{"formula": "orthorhombic CrHf15N8", "sg": "Imm2, orthorhombic", "case": "isolated Cr solute atom", "xc": "r²SCAN", "dopant heat of solution ΔH_sol [eV]": 1.90, "dopant ΔH_sol at saturation [eV]": 1.90, "impurity relaxation volume Ω_rel [Å3]": -5.4, "solute-vacancy binding energy [eV]": 0.55}